First-principles data

We ran r²SCAN on the 193Ir Mössbauer spectrum of Ti₂Fe₂IrPtAl₂ (P4̄m2, no. 115) and found that its Ir Mössbauer shift δ (w.r.t. Ir metal) is 1.07 mm/s.
When cubic YZn (100) on top of orthorhombic barium carbonate (101) is calculated with r2SCAN+rVV10 (remark: this method failed a lab check: work of separation), the work of separation per unit area is 0.624 J/m2.
We ran r2SCAN with HSE06 band edges on a magnesium substitutional on gallium (Mg_Ga) in monoclinic gallium(III) sulfide (Cc, no. 9) (4a (0, 0.07, 0)) (remark: further charges may be stable) and found that its (0/−) level relative to the valence band maximum is 0.86 eV and its (0/−) level's depth below the conduction band minimum is 2.08 eV.
When κ-Hf₉Mo₄Ge is calculated with r²SCAN, the principal EFG component Vzz at the Ge site is -5.55 ×10²¹ V/m², the quadrupole asymmetry parameter for germanium is 0.00, the absolute value of the nuclear quadrupole coupling constant of germanium is 26.3 MHz and the highest-frequency Ge NQR line is 4.38 MHz.
We ran r²SCAN on Sc₂Ir₅InSi₂ (scandium iridium indium silicide) (P4/mbm, no. 127) and found that its absolute value of the nuclear quadrupole coupling constant of indium is 29.6 MHz, its highest-frequency In NQR line is 4.93 MHz and its principal EFG component Vzz at the Si site is -1.98 ×10²¹ V/m².
We ran r²SCAN on LiTb5Sn3 (P63/mcm) and found that its ħω_p is 2.49 eV, its √⟨v_F²⟩ is 3.35 ×10⁵ m/s, its figure of merit ρ0λ is 28.6 ×10⁻¹⁶ Ω m², its smallest principal plasma frequency is 1.68 eV, its highest plasma frequency ωp in any direction is 3.60 eV and its best-axis ρλ is 14.4 ×10⁻¹⁶ Ω m².
We ran r²SCAN on Ba₂Pd₄InAs₃ (barium palladium indium arsenide) (P4̄m2, no. 115) and found that its absolute value of the nuclear quadrupole coupling constant of indium is 106 MHz and its highest-frequency In NQR line is 17.7 MHz.
When C₁₀H₁₄O₃Se (P1̄, no. 2) is calculated with HSE, the calculated energy band gap is 4.70 eV.
We ran r2SCAN+U on CdAlCrO₄ (cadmium aluminum chromium oxide) (P4₁22, no. 91) and found that its hull distance is 5 meV per atom and its ρ is 5.54 g/cm3.
We ran r²SCAN on the Ba-Mg compound Ba₆Mg₂₃ (Fm3̄m, no. 225) (remark: metallic, and in good metals electrons carry most of the heat) and found that its K/G is 1.48, its longitudinal wave velocity is 4.35 km/s, its transverse sound velocity is 2.60 km/s, its average elastic wave velocity vm is 2.87 km/s, its ΘD is 274 K and its minimum lattice thermal conductivity is 0.55 W/mK.
We ran HSE on a vacancy on the mercury sublattice (V_Hg) in MgHg₂S₃ (magnesium mercury sulfide) (Imm2, no. 44) (remark: further charges may be stable) and found that its (4+/2+) level relative to the valence band maximum is 0.40 eV, its (4+/2+) level's depth below the conduction band minimum is 1.14 eV, its (2+/0) level relative to the valence band maximum is 0.65 eV, its (2+/0) level's depth below the conduction band minimum is 0.89 eV, its (0/2−) level relative to the valence band maximum is 0.92 eV and its (0/2−) level's depth below the conduction band minimum is 0.61 eV.
When Ca4Ni3C4N (C2/m) is calculated with r²SCAN, the mean net atomic charge of Ca from Bader analysis is 1.43 e, the mean net atomic charge of Ni from Bader analysis is -0.15 e, the mean net atomic charge of C from Bader analysis is -0.95 e and the mean net atomic charge of N from Bader analysis is -1.45 e.
We ran r2SCAN+rVV10 on TiSnSe₃ (titanium tin selenide) (P2₁/m, no. 11) and found that its ħω_p is 1.16 eV, its √⟨v_F²⟩ is 2.22 ×10⁵ m/s, its figure of merit ρ0λ is 94.7 ×10⁻¹⁶ Ω m², its smallest principal plasma frequency is 0.66 eV, its highest plasma frequency ωp in any direction is 1.39 eV and its best-axis ρλ is 60.0 ×10⁻¹⁶ Ω m².
When the Ag-Zn-Sn compound Ag₈Zn₂Sn (C2/m, no. 12) is calculated with r²SCAN, the closest Ag–Zn contact distance is 2.58 angstrom and the closest Ag–Sn contact distance is 2.77 angstrom.
When Zr2O3 (Pnma) is calculated with r²SCAN, the elastic stiffness constant C11 is 458 GPa, the elastic stiffness constant C12 is 122 GPa, the elastic stiffness constant C13 is 151 GPa, the elastic stiffness constant C22 is 482 GPa, the elastic stiffness constant C23 is 135 GPa and the elastic stiffness constant C33 is 316 GPa.
When Hg₄Zn₂SeTe₅ (Cm, no. 8) is calculated with SevenNet-l3i5 (machine-learned potential), the average volume per atom is 33.3 Å3/atom.
We ran r²SCAN on LaIrBN (P4/nmm, no. 129) and found that its boron 2p occupation number per atom is 2.1, its occupied B 2p band center relative to the Fermi level is -4.84 eV, its nitrogen 2p occupation number per atom is 4.0 and its occupied N 2p band center relative to the Fermi level is -3.61 eV.
When BaRh2GeP (I4mm) is calculated with r²SCAN (remark: metallic, and in good metals electrons carry most of the heat), the electronic contribution to the thermal conductivity (WF law, PBEsol, 300 K) is 21 W/mK, the K/G is 1.80, the longitudinal wave velocity is 4.55 km/s, the transverse sound velocity is 2.57 km/s, the average elastic wave velocity vm is 2.86 km/s, the ΘD is 309 K and the minimum lattice thermal conductivity is 0.71 W/mK.
We ran r²SCAN on a random alloy of VₓNb₁₋ₓB₂ (x = 0.5) (P6/mmm, no. 191) and found that its mean nearest-neighbor V–B bond distance is 2.35 angstrom and its mean nearest-neighbor Nb–B bond distance is 2.40 angstrom.
We ran r²SCAN on Al2O3 (Cmc21) and found that its closest Al–O contact distance is 1.68 angstrom.
When electrons in Cu₂CdGeSe₃S (Cm, no. 8) is calculated with r2SCAN + SOC (remark: The undoped crystal's own electrons and holes change the coefficient by 10 μV/K or more up to 10¹⁸ per cm³ at 600 K and up to 10¹⁹ at 900 K, and the second set's often at heavier doping and lower temperature too. Those values hang on the gap, and on giving electrons and holes the same relaxation time. r2SCAN usually makes a gap too narrow. HSE06 gives these bands a gap of 0.97 eV), the thermoelectric power (TEP) at 600 K with doping of 1e+18 per cubic centimetre is -199 uV/K, the thermoelectric power (TEP) at 600 K with doping of 1e+19 per cubic centimetre is -119 uV/K and the thermoelectric power (TEP) at 600 K with doping of 1e+20 per cubic centimetre is -78 uV/K.
We ran r2SCAN+rVV10 on K₂ZnPo₂ (Ibam, no. 72) and found that its mean Bader basin volume V_Bader of K is 23.9 Å^3, its mean Bader basin volume V_Bader of Zn is 17.4 Å^3 and its mean Bader basin volume V_Bader of Po is 60.3 Å^3.
We ran r²SCAN on the Zr-Ti-Bi compound Zr₂Ti₃Bi₂ (C2/m, no. 12) and found that its principal EFG component Vzz at the Zr site is 5.10 ×10²¹ V/m², its quadrupole asymmetry parameter for zirconium is 0.97, its absolute value of the nuclear quadrupole coupling constant of zirconium is 21.7 MHz, its highest-frequency Zr NQR line is 5.77 MHz, its principal EFG component Vzz at the Bi site is 19.5 ×10²¹ V/m² and its quadrupole asymmetry parameter for bismuth is 0.29.
We ran r²SCAN on Zr2Co2In (Cmmm) and found that its principal EFG component Vzz at the Zr site is -3.88 ×10²¹ V/m², its quadrupole asymmetry parameter for zirconium is 0.29, its absolute value of the nuclear quadrupole coupling constant of zirconium is 16.5 MHz, its highest-frequency Zr NQR line is 4.88 MHz, its principal EFG component Vzz at the Co site is 3.63 ×10²¹ V/m² and its quadrupole asymmetry parameter for cobalt is 0.37.